First-principles data

Compound  Space group  Method  Magnetic moment [μB per formula unit]
Ag₂TaNbO₆  R3  r²SCAN  0.00